Calculated properties

AuPt2Ti in P4/mmm; r²SCAN; electrons per atom (filled shells, Ti 3d): 2.7; band centre from the Fermi level (filled shells, Ti 3d): -2.94 eV; electrons per atom (filled shells, Pt 5d): 9.0; band centre from the Fermi level (filled shells, Pt 5d): -3.53 eV; electrons per atom (filled shells, Au 5d): 9.7; band centre from the Fermi level (filled shells, Au 5d): -4.78 eV